{"compound": "triclinic Ni₂Fe₇Ca₄O₁₇", "space_group": "P1, triclinic", "method": "PBE+U", "unit-cell volume (30 atoms) [Å³]": 357.9, "volume per atom [Å³]": 11.93}
{"compound": "tetragonal Al₂TiZr₅", "space_group": "I4/mmm, tetragonal", "method": "r2SCAN", "volume of the conventional unit cell (16 atoms) [Å³]": 324.2}
{"compound": "cubic NiCo", "space_group": "Pm3̄m, cubic", "method": "EAM (force field)", "conventional cell volume [Å³]": 22.12, "number of formula units Z": 1}
{"compound": "tetragonal PtCsFrH₂", "space_group": "P4/nmm, tetragonal", "method": "HSE06", "cell volume V (Z = 2) [Å³]": 277.8}
{"compound": "orthorhombic ZnAu₂CdBa", "space_group": "F222, orthorhombic", "method": "PBEsol", "unit cell volume (Z = 4) [Å³]": 470.5, "volume per atom [Å³]": 23.53}
{"compound": "AgNbO3", "space_group": "R-3", "method": "r2SCAN", "unit cell volume (hexagonal axes) [Å³]": 405.0, "number of atoms in the cell": 30, "volume per atom [Å³]": 13.50}
{"compound": "AlIn5SbAs5", "space_group": "Pm", "method": "MACE-MPA-0 (machine-learned potential)", "unit cell volume [Å³]": 355.5, "number of formula units Z": 1, "volume per atom [Å³]": 29.63}
{"compound": "orthorhombic CuMgAs", "space_group": "Pnma, orthorhombic", "method": "r2SCAN", "cell volume [Å³]": 389.0, "number of atoms in the cell": 24}
{"compound": "monoclinic CrMoSi₂", "space_group": "P2₁, monoclinic", "method": "PBEsol", "unit cell volume (Z = 2) [Å³]": 104.4}
{"compound": "orthorhombic WV₃B₄", "space_group": "Amm2, orthorhombic", "method": "r2SCAN", "unit cell volume (Z = 2) [Å³]": 149.3}
{"compound": "Fe7Co2", "space_group": "P-3m1", "method": "EAM (force field)", "cell volume V [Å³]": 104.2, "number of atoms in the cell": 9}
{"compound": "orthorhombic HfRa₂O₄", "space_group": "Pnma, orthorhombic", "method": "HSE06", "cell volume (Z = 4) [Å³]": 581.8}
{"compound": "orthorhombic NaSe₂NbO₇", "space_group": "Cmcm, orthorhombic", "method": "r2SCAN+D3(BJ)", "unit cell volume (Z = 4) [Å³]": 599.5}
{"compound": "cubic iron palladium (FePd)", "space_group": "Pm3̄m, cubic", "method": "vdW-DF-cx", "remark": "not the ground state", "cell volume [Å³]": 27.12, "number of atoms in the cell": 2}
{"compound": "Zn5Se2Te3", "space_group": "I-4m2", "method": "AM05+U", "conventional cell volume (20 atoms) [Å³]": 504.0}
{"compound": "hexagonal PdLaP", "space_group": "P6₃/mmc, hexagonal", "method": "optB86b-vdW", "unit cell volume (6 atoms) [Å³]": 124.9, "volume per atom [Å³]": 20.81}
{"compound": "orthorhombic Dy₂BaS₄", "space_group": "Pnma, orthorhombic", "method": "r2SCAN+rVV10", "unit cell volume (Z = 4) [Å³]": 710.1, "volume per atom [Å³]": 25.36}
{"compound": "D023 hafnium trialuminide", "space_group": "I4/mmm, tetragonal", "method": "B3LYP", "unit cell volume (Z = 4) [Å³]": 277.6}
{"compound": "Ta2Au2C", "space_group": "R-3m", "method": "LDA", "cell volume V (hexagonal axes) [Å³]": 222.2, "number of atoms in the cell": 15}
{"compound": "monoclinic Pd₃Co₂", "space_group": "C2/m, monoclinic", "method": "MACE-MPA-0 (machine-learned potential)", "unit-cell volume (Z = 2) [Å³]": 138.8, "volume per atom [Å³]": 13.88}
{"compound": "gold (Au)", "method": "RPBE", "conventional cell volume [Å³]": 73.88, "number of atoms in the cell": 4, "volume per atom [Å³]": 18.47}
{"compound": "K2GdBr5", "space_group": "Pnma", "method": "r2SCAN", "cell volume V (32 atoms) [Å³]": 1017, "volume per atom [Å³]": 31.78}
{"compound": "epsilon-dititanium nitride", "method": "LDA", "unit cell volume (Z = 2) [Å³]": 70.55}
{"compound": "tetragonal CrAlO₄F", "space_group": "P4₁2₁2, tetragonal", "method": "r2SCAN+rVV10", "volume of the conventional unit cell (28 atoms) [Å³]": 377.4}
{"compound": "B2 TiRh", "space_group": "Pm-3m", "method": "vdW-DF-C09", "unit cell volume [Å³]": 29.19, "number of formula units Z": 1, "volume per atom [Å³]": 14.59}
{"compound": "tetragonal Cu₄SO₃", "space_group": "I4̄2m, tetragonal", "method": "r2SCAN", "unit cell volume [Å³]": 197.0, "number of atoms in the cell": 16}
{"compound": "TiBiS2", "space_group": "P-6m2", "method": "HSE06", "cell volume [Å³]": 86.61, "number of atoms in the cell": 4}
{"compound": "trigonal Ni₄Li₃Ge₂", "space_group": "P3̄m1, trigonal", "method": "r2SCAN", "unit cell volume [Å³]": 102.2, "number of formula units Z": 1}
{"compound": "tetragonal Mn₂Ba₂SbAsF₂", "space_group": "P4mm, tetragonal", "method": "r2SCAN", "unit cell volume [Å³]": 186.1, "number of atoms in the cell": 8}
{"compound": "cubic copper tantalum telluride (Cu₃TaTe₄)", "space_group": "P4̄3m, cubic", "method": "PBEsol", "cell volume [Å³]": 201.5, "number of atoms in the cell": 8, "volume per atom [Å³]": 25.19}
{"compound": "Fe3Si2", "space_group": "R-3m", "method": "SevenNet-l3i5 (machine-learned potential)", "unit-cell volume (hexagonal axes) [Å³]": 376.6, "number of formula units Z": 6}
{"compound": "Co5B2Si2", "space_group": "P63/mmc", "method": "PBE", "unit cell volume [Å³]": 187.9, "number of atoms in the cell": 18, "volume per atom [Å³]": 10.44}